Simulation summary

Within r²SCAN+U, ZnCr3O(PO4)3 (space group P21/m) is found to have a density-of-states mass of conduction electrons of 6.0 m₀, a CB effective density of states at 300 K of 3.7e+20 per cm³, an energy offset of the next same-spin conduction band of 0.07 eV, an energy separation to the opposite-spin conduction band minimum of 0.00 eV, a hole effective mass of 9.2 m₀ and a density-of-states mass md* for holes of 7.2 m₀.
Ti4ZnSiN2 (space group P-6m2) was studied in r²SCAN, where its shortest Ti–N distance equals 2.05 Å, its shortest Ti–Si distance equals 2.65 Å and its shortest Ti–Zn distance equals 2.80 Å.